Q: What does r2SCAN give for calcium sulphite (P2$_{1}$/c, No. 14)?
A: The unit cell volume (Z = 16) is 1086 Å³ and the volume per atom is 13.58 Å³.